## BaGe3 (space group P63/mmc)
r²SCAN results
unit cell volume: 208.5 Å³
number of formula units Z: 2

## ordered In0.25Ga0.25Al0.5N (space group Pmn21)
r²SCAN+rVV10 results
unit cell volume: 187.5 Å³
number of atoms in the cell: 16

## As6Ga7P (space group I-4m2)
GFN1-xTB (tight binding) results
volume of the unit cell: 666.5 Å³
number of formula units Z: 2

## MnNi5P (space group P4/mmm)
PET-OMat-S (machine-learned potential) results
unit cell volume (Z = 1): 80.72 Å³